{"formula": "PbGe2F6", "sg": "C2/m", "xc": "DFT-PBEsol", "V/N [A^3/atom]": 16.8}
{"formula": "Sr3Ag2Ge4", "sg": "C2/m", "xc": "DFT-r2SCAN", "V/N [A^3/atom]": 25.6}
{"formula": "MgCuO2", "sg": "P4/mmm", "xc": "r²SCAN+D3(BJ)", "V/N [A^3/atom]": 9.8}
{"formula": "Mg4Al", "sg": "Immm", "xc": "DFT-PBEsol", "V/N [A^3/atom]": 21.1}
{"formula": "BaAl₂Sb₂", "sg": "R3̄m, rhombohedral", "xc": "r²SCAN+rVV10", "V/N [A^3/atom]": 31.5}
{"formula": "LaAuAsF", "sg": "P4/nmm, tetragonal", "xc": "DFT-r2SCAN", "V/N [A^3/atom]": 19.0}
{"formula": "YGe₃", "sg": "Cmcm, orthorhombic", "case": "under uniaxial strain of -1% in the [010] direction", "xc": "DFT-r2SCAN", "V/N [A^3/atom]": 20.6}
{"formula": "CeNiZn₄", "sg": "P6̄m2, hexagonal", "xc": "DFT-r2SCAN", "V/N [A^3/atom]": 16.4}